Computed values

At the MACE-MPA-0 (machine-learned potential) level, rhombohedral FeInB2O6 (space group R-3) (+2% uniaxial strain parallel to [11-20]) (remark: not the ground state) shows a lowest optical phonon frequency at Γ (imaginary shown as negative) of 163.9 1/cm.
According to r²SCAN, tetragonal AgRh3Sc4 (space group P4/mmm) has an unscreened Drude plasma energy of 4.50 eV, a minimum Drude plasma frequency over polarization directions of 4.40 eV, a lowest bulk plasmon energy of 11.30 eV, a Q_LSP (−ε′/ε″) at 633 nm of 0.62, an absorptance averaged over the solar spectrum in the opaque limit of 41 % and a T_lum (film thickness 10 nm) of 49 %.